DFT results

- monoclinic Al5 As3 Sb2 in Cm: DFT-HSE06 volume of the conventional unit cell (20 atoms) 505.7 Å³
- trigonal Ag1 Au1 Co2 In2 in P3m1: DFT-PBEsol unit-cell volume (Z = 1) 93.35 Å³, volume per atom 15.56 Å³
- BePb2SSe2 in P-3m1: MACE-MPA-0 (machine-learned potential) unit cell volume (Z = 1) 139.3 Å³, volume per atom 23.22 Å³
- orthorhombic N3 Zr4 in Cmmm: PET-MAD-S 1.6 (machine-learned potential) cell volume V 195.8 Å³, number of atoms in the cell 14, volume per atom 13.98 Å³
- cubic Mg1 Ni3 O4 in Pm3̄m: HSEsol cell volume V (8 atoms) 70.64 Å³, volume per atom 8.830 Å³
- orthorhombic Cd1 Tb2 Tl3 in Cmmm: DFT-r2SCAN cell volume (12 atoms) 312.7 Å³
- YPtAl in P-62m: WC unit cell volume 173.9 Å³, number of formula units Z 3
- rhombohedral N1 Rh1 Ti2 in R3̄m: DFT-r2SCAN unit cell volume (hexagonal axes, Z = 3) 147.6 Å³
- cubic actinium dihydride in Fm3̄m: DFT-PBEsol conventional cell volume 199.1 Å³, number of atoms in the cell 12
- B20 rhodium germanide: DFT-PBEsol conventional cell volume 113.7 Å³, number of atoms in the cell 8
- rhombohedral Pb1 Se3 Sn1 in R3m: rev-vdW-DF2 cell volume (hexagonal axes) 408.4 Å³, number of atoms in the cell 15
- RbPtVF6 in Imma: PBE+U volume of the unit cell (Z = 4) 614.9 Å³